According to r2SCAN+rVV10, C12H24MnN10O10 [P-1] has a VB1–VB2 splitting in the spin channel of the VBM of 0.27 eV and an energy distance to the opposite-spin VBM of 1.70 eV.
At the r²SCAN level, CsPuWO6 [Imma] shows a VB1–VB2 splitting in the spin channel of the VBM of 0.00 eV.
At the r2SCAN+U+rVV10 level, RbAgCoBr4 [P21/m] shows a VB1–VB2 splitting in the spin channel of the VBM of 0.06 eV.
At the r2SCAN+U level, SrMn3(CO3)4 [R32] shows a VB1–VB2 splitting in the spin channel of the VBM of 0.01 eV.